Crystal; Symmetry; Case; Method; Remark; Result
trigonal CaCu₈Sn₃; #156; -; r2SCAN meta-GGA; -; formation energy -0.01 eV per atom
Ba2YHfO6; Fm-3m; -; r2SCAN meta-GGA; -; "field gradient Vzz (Ba) 0.00 ×10²¹ V/m²; field gradient Vzz (Y) 0.00 ×10²¹ V/m²; field gradient Vzz (Hf) 0.00 ×10²¹ V/m²; field gradient Vzz (O) -3.92 ×10²¹ V/m²; field gradient's asymmetry (O) 0.00; quadrupole coupling size (O) 2.43 MHz"
tetragonal Ag₂ZnSnTe₄; #82; -; r2SCAN+rVV10; -; "electrons per atom (filled shells, Ag 4d) 9.9; band centre from the valence band top (filled shells, Ag 4d) -3.99 eV; electrons per atom (filled shells, Zn 3d) 10; band centre from the valence band top (filled shells, Zn 3d) -7.23 eV; electrons per atom (filled shells, Sn 5s) 1.4; band centre from the valence band top (filled shells, Sn 5s) -8.29 eV"
monoclinic Ca₃Pt₇Al₂; #12; neutral vacancy on the Ca sublattice (16-fold site), relative to the pure elements, supercell of 36 atoms; OFR2; doubtful: it includes the strain energy of another functional's geometry; formation energy 2.51 eV
Ag2MgSnS4; I-4; Mg 2p core level, reference: magnesium, in space group 194; r2SCAN meta-GGA; -; "binding energy from the valence band top 49.74 eV; binding energy shift 0.24 eV; initial state part of the shift -1.09 eV; screening part of the shift 1.33 eV"
orthorhombic Fe₃Pd₃Pt₂; #47; -; r2SCAN meta-GGA; -; bulk modulus 200 GPa
rhombohedral Ba₄Mn₃TiO₁₂; #166; at T = 300 K; r2SCAN+U; -; "cubic forces at classical thermal displacements percent of harmonic 14; four phonon percent of heat carrying phonons scattering 6; tunnelling percent of conductivity 10"
trigonal NaInSe₂; #164; under biaxial strain of -3% in the (0001) plane; r2SCAN+rVV10; -; "energy relative to the unstrained cell 17.23 meV/atom; mean in-plane stress, positive in tension -4.058 GPa"